Simulation summary

Compound, Symmetry, Theory, Result
monoclinic ordered Ge2.5Si1.5C3, Cm, PBEsol, cell volume (28 atoms) 358.0 Å³
monoclinic rubidium dysprosium yttrium selenide (Rb2DyYSe4), P2/m, r2SCAN+rVV10, cell volume (8 atoms) 240.5 Å³
trigonal Tl2Sb4O9, P3, r2SCAN+rVV10, cell volume 273.6 Å³; number of atoms in the cell 15
rhombohedral rubidium gold silicide (RbAu3Si), R3m, PET-OMat-S (machine-learned potential), "cell volume (hexagonal axes, Z = 3) 361.6 Å³"
cubic Li3SeH, Pm-3m, SG4, cell volume 59.10 Å³; number of formula units Z 1
CdHgSSe, P3m1, PBEsol, cell volume 107.5 Å³; number of atoms in the cell 4; volume per atom 26.87 Å³
trigonal Sn3Zn2CdS3Se3, P31m, PET-OMAD-S (machine-learned potential), cell volume (Z = 1) 335.1 Å³; volume per atom 27.92 Å³
BaLaPd2, Pmmn, r2SCAN+rVV10, cell volume 220.6 Å³; number of atoms in the cell 8; volume per atom 27.57 Å³
orthorhombic Cs2ZnClI3, Immm, rSCAN, cell volume 576.0 Å³; number of formula units Z 2
half-Heusler TiPdSn, F-43m, r2SCAN, cell volume 235.6 Å³; number of formula units Z 4
hexagonal tungsten molybdenum nitride (WMoN2), P-6m2, PET-OMat-S (machine-learned potential), cell volume 41.09 Å³; number of formula units Z 1
SnO2, I-42d, BEEF-vdW, cell volume 272.1 Å³; number of atoms in the cell 12; volume per atom 22.67 Å³